DFT results

Compound, Space group, Method, E_form of a 5 nm particle from MLFF-relaxed slabs not re-relaxed in DFT [eV per atom]
Bi2CoO6, P321, "r2SCAN, with faces that a learned potential relaxed and DFT didn't", -0.987